According to hybrid DFT (HSE06), the Ru4TaTi3(110) surface in #123 (4.3 Å film) has an electron work function of 4.35 eV.
According to r2SCAN+rVV10, MnLiP2S6 in #5 has an average partial charge on lithium by Bader partitioning of 0.90 e, an average partial charge on manganese by Bader partitioning of 1.32 e, an average partial charge on phosphorus by Bader partitioning of 1.29 e and an average partial charge on sulfur by Bader partitioning of -0.80 e.
According to DFT (LDA), Ag2CuSr3As3 in #155 has a DOS within ~0.2 eV of EF of 0.208 states/eV per atom.
At the DFT (r2SCAN) level, Mo2Zn9Al3 in P-3m1 shows an ε1 at 633 nm of 11 and an imaginary part of the relative permittivity at 633 nm of 12.